First-principles data

crystal & symmetry & case & functional & remark & result \\
\hline
MoNbRa$_2$O$_6$ & Fm$\bar{3}$m & - & HSE06 & - & calculated minimum direct band gap 1.85 eV \\
Zn6SSe5 & P3m1 & - & PET-OMat-S (machine-learned potential) & - & lowest zone-center optical phonon frequency (negative if imaginary) 32.79 1/cm; average κ$_L$ at 300 K 10.61 W/m·K; κ$_{lat}$ ⊥ c at 300 K 10.90 W/m·K; κ$_L$ along the c axis at 300 K 10.03 W/m·K; mean phonon thermal conductivity κ$_{ph}$ at 300 K, excluding phonon-isotope scattering 10.99 W/m·K \\
La2Ni & C2/m & - & r²SCAN & - & plasma energy ħω_p 2.77 eV; rms band velocity at the Fermi level 3.02 ×10⁵ m/s; bulk resistivity × electron mean free path 21.4 ×10⁻¹⁶ Ω m²; smallest principal plasma frequency 2.19 eV; maximum plasma frequency 3.19 eV; ρλ along the most favorable axis 17.0 ×10⁻¹⁶ Ω m² \\
Sr2Bi2O5 & Ima2 & - & r²SCAN & - & nearest-neighbour bond length d(Bi–O) 2.07 Å; nearest-neighbour bond length d(Sr–O) 2.42 Å \\
GaSiAs & Pmn2$_1$ & - & r²SCAN & - & heat of formation -0.27 eV atom⁻¹ \\
ScYF$_6$ & Fm$\bar{3}$m & keeping the YGaF$_6$ lattice & RS-DDH & - & calculated band gap 12.59 eV \\
Ga$_7$Co$_3$ & Im$\bar{3}$m & (100)-oriented surface & r²SCAN & - & workfunction 4.23 eV \\
TiCu$_4$Te$_4$ & I$\bar{4}$2m & valence-band holes & HSE06 + SOC & - & Seebeck coefficient α for a doping density of 1e+18/cm³ at 300 K 488 μV/K; Seebeck coefficient α for a doping density of 1e+19/cm³ at 300 K 294 μV/K; Seebeck coefficient α for a doping density of 1e+20/cm³ at 300 K 132 μV/K; Seebeck coefficient α for a doping density of 1e+21/cm³ at 300 K 76 μV/K \\
CuAl2-type FeGe$_2$ & - & uniaxially strained by +1% along [100] & PBEsol & - & atomic volume 13.9 Å³/atom \\
VRb$_2$Br$_2$Cl$_4$ & I4/mmm & - & r²SCAN+U+rVV10 & - & modulus of elasticity in shear 7.9 GPa; E 20.7 GPa; Poisson's ratio 0.31; density ρ 3.47 g/cm^3; bulk modulus 18.2 GPa; universal elastic anisotropy (A$_U$) 2.5 \\
SrCa3Ag & P21/m & - & r²SCAN & - & atomic volume 39.5 Å³/atom \\
SnZnCa & P6$_3$mc & - & r²SCAN + SOC & The undoped crystal's own electrons and holes change the coefficient by 10 μV/K or more up to 10²⁰ per cm³ at 300 K, up to 10²⁰ at 600 K and up to 10²⁰ at 900 K, and the second set's often at heavier doping and lower temperature too. Those values, of which some even have their sign reversed, hang on the overlap, and on giving electrons and holes the same relaxation time. r2SCAN can close a real gap & Seebeck coefficient S (undoped, DOS scattering, 300 K) -2 μV/K; Seebeck coefficient S (undoped, DOS scattering, 600 K) 6 μV/K; Seebeck coefficient S (undoped, DOS scattering, 900 K) 13 μV/K \\
RuTe$_2$ & Pa$\bar{3}$ & n-type carriers & HSE06 + SOC & - & Seebeck coefficient α for a doping density of 1e+18/cm³ at 900 K -273 μV/K; Seebeck coefficient α for a doping density of 1e+19/cm³ at 900 K -278 μV/K; Seebeck coefficient α for a doping density of 1e+20/cm³ at 900 K -120 μV/K \\
Sn$_2$LiAs$_2$ & R$\bar{3}$m & - & MS2 & - & P-wave velocity 3.40 km s⁻¹; transverse sound velocity v$_t$ 1.90 km s⁻¹; Θ$_D$ 215 K \\
Al$_3$GaCa$_3$ & C2/m & - & r²SCAN & - & heat of formation -0.34 eV atom⁻¹ \\
zinc-blende InSb & F$\bar{4}$3m & n-type carriers & HSE06 + SOC & - & Seebeck coefficient α for a doping density of 1e+18/cm³ at 300 K -62 μV/K; Seebeck coefficient α for a doping density of 1e+19/cm³ at 300 K -31 μV/K \\
ScLaAs$_2$ & R$\bar{3}$m & - & r²SCAN & - & number of 5d electrons per lanthanum atom in filled states 2.0; number of 4f electrons per lanthanum atom in filled states 0.2; band center ε_4f − E$_F$ of occupied La states -1.46 eV; number of 3d electrons per scandium atom in filled states 1.6; number of 4s electrons per arsenic atom in filled states 1.6; band center ε_4s − E$_F$ of occupied As states -10.04 eV \\
Y5Al3C4 & P4/mbm & - & r²SCAN & - & rms displacement of Y along c at 298 K 0.065 Å; Y RMS displacement ⊥ c at 298 K 0.069 Å; rms displacement of Al along c at 298 K 0.078 Å; Al RMS displacement ⊥ c at 298 K 0.082 Å; rms displacement of C along c at 298 K 0.069 Å; C RMS displacement ⊥ c at 298 K 0.078 Å \\
CrCuSe$_2$ & R3m & - & HSE06 & - & calculated band gap 0.94 eV \\
Rb$_3$EuB$_2$O$_6$ & Pnnm & - & r²SCAN & - & principal EFG component V$_{zz}$ at the B site 2.59 ×10²¹ V/m²; EFG asymmetry (B) 0.03; magnitude of e²qQ/h at the B site 2.54 MHz; highest NQR transition frequency for B 1.27 MHz \\
RuCuLaSrO$_6$ & Pc & - & r²SCAN+U & - & calculated minimum direct band gap 1.03 eV \\
Al$_3$PdTi$_6$ & P2$_1$/m & - & r²SCAN & - & net spin moment 0.00 Bohr magnetons per atom \\
W$_2$InAgO$_8$ & C2/c & evaluated at temperature T = 300 K & r²SCAN & - & single-grain lattice thermal conductivity κ$_l$ (a axis, 100 nm grain) 2.6 W/m·K; b-axis κ$_{ph}$ within one 100 nm crystallite 1.8 W/m·K; intragrain lattice thermal conductivity along c for a grain size of 100 nm 4.2 W/m·K \\
CoTa$_4$P & I422 & - & r²SCAN & - & ħω_p (intraband, unscreened) 1.80 eV; lowest unscreened intraband plasma energy over electric-field directions 1.67 eV; lowest volume plasmon energy E$_p$ 21.67 eV; solar energy absorption of an opaque layer 43 %; T$_{lum}$ (film thickness 10 nm) 20 %; spectral extent of optical hyperbolicity 0.00 eV \\